We ran r²SCAN+rVV10 on tetragonal PtGa<sub>2</sub>Se<sub>4</sub> in I4/m and found that its cell volume (14 atoms) is 326.9 Å³.
When trigonal VPt<sub>4</sub>SSe<sub>9</sub> in P3m1 is calculated with rev-vdW-DF2, the cell volume is 307.3 Å³ and the number of atoms in the cell is 15.
We ran DFT-r2SCAN on trigonal GeZnO<sub>2</sub> in P3m1 and found that its cell volume is 60.82 Å³ and its number of formula units Z is 1.
We ran r²SCAN+D3(BJ) on monoclinic Ti<sub>2</sub>ZrSe<sub>4</sub>Te<sub>2</sub> in C2/m and found that its cell volume is 450.1 Å³, its number of formula units Z is 2 and its volume per atom is 25.01 Å³.
When monoclinic NaHgBrF<sub>2</sub> in P2<sub>1</sub>/m is calculated with r²SCAN+rVV10, the cell volume (10 atoms) is 193.0 Å³.
We ran r²SCAN+rVV10 on Cu3Au-type NbIr<sub>3</sub> and found that its cell volume (4 atoms) is 59.60 Å³.
When NiPt in I41/amd is calculated with CHGNet 0.3.0 (machine-learned potential), the cell volume is 107.0 Å³ and the number of formula units Z is 4.
When Sn2P2S6 in P21/c is calculated with DFT-r2SCAN, the cell volume (20 atoms) is 479.4 Å³.
When tetragonal CdMnS<sub>2</sub> in I-42d is calculated with SevenNet-0 (machine-learned potential), the cell volume (Z = 4) is 383.2 Å³ and the volume per atom is 23.95 Å³.
We ran DFT-PBEsol on tetragonal ScNbSn in P4/nmm and found that its cell volume (Z = 2) is 125.9 Å³.
When trigonal Ag<sub>3</sub>Cu<sub>2</sub> in P-3m1 is calculated with EAM (force field), the cell volume (Z = 1) is 84.12 Å³.
We ran DFT-PBEsol on orthorhombic Sr<sub>4</sub>AuZn<sub>3</sub> in Pmm2 and found that its cell volume is 236.8 Å³ and its number of atoms in the cell is 8.
We ran DFT-r2SCAN on monoclinic Cd<sub>6</sub>Te<sub>3</sub>S<sub>2</sub>Se in Cm and found that its cell volume is 734.5 Å³, its number of formula units Z is 2 and its volume per atom is 30.61 Å³.
When trigonal Mn<sub>5</sub>S<sub>6</sub> in P-31c is calculated with DFT-PBEsol (remark: not the ground state), the cell volume (22 atoms) is 296.7 Å³.
We ran HSE06+D3 on monoclinic Sn<sub>3</sub>WTeSe<sub>4</sub> in Pc and found that its cell volume (Z = 4) is 876.6 Å³.
We ran DFT-r2SCAN on monoclinic Ag<sub>2</sub>Pd<sub>2</sub>Ni in P2/m (remark: doubtful) and found that its cell volume is 151.1 Å³ and its number of formula units Z is 2.
We ran r²SCANh on tetragonal KLa<sub>20</sub>Ag<sub>3</sub>S<sub>32</sub> in I-4 and found that its cell volume is 2682 Å³, its number of atoms in the cell is 112 and its volume per atom is 23.95 Å³.
When cubic CuAg<sub>3</sub>Br<sub>4</sub> in Pm-3m is calculated with PET-OMAD-S (machine-learned potential), the cell volume is 174.9 Å³ and the number of atoms in the cell is 8.
We ran LAK on orthorhombic EuIn<sub>2</sub>Al<sub>2</sub> in Imm2 and found that its cell volume (10 atoms) is 254.3 Å³.
We ran SevenNet-l3i5 (machine-learned potential) on tetragonal CaIn<sub>2</sub>Ir<sub>4</sub>Sn<sub>4</sub> in I-42m and found that its cell volume is 489.9 Å³ and its number of formula units Z is 2.
When Pm2MgO4 in Pbam is calculated with DFT-r2SCAN, the cell volume (Z = 2) is 187.7 Å³.
We ran DFT-r2SCAN on trigonal RbBaSbCl<sub>6</sub> in P312 and found that its cell volume (Z = 1) is 336.3 Å³ and its volume per atom is 37.36 Å³.
We ran SevenNet-0 (machine-learned potential) on monoclinic Ga<sub>2</sub>AlAs<sub>2</sub>Sb in Cm and found that its cell volume (12 atoms) is 307.1 Å³ and its volume per atom is 25.59 Å³.
When monoclinic TiRhAg in C2/c is calculated with PET-OMat-S (machine-learned potential), the cell volume is 190.1 Å³ and the number of atoms in the cell is 12.